Computed values

UNaI4Cl2 (C2) by r²SCAN+U → cell volume per atom 40.1 Å³ per atom